Calculations on FeTiO3 (P-1) with r²SCAN+U+rVV10 yield a formation enthalpy of -2.60 eV atom⁻¹. In experiments on FeTiO3 (R-3), the formation enthalpy is -1235.5 kJ/mol (298 K).

Calculations on KAg3O4 (Pm-3n) with r2SCAN yield a formation enthalpy of -0.45 eV atom⁻¹.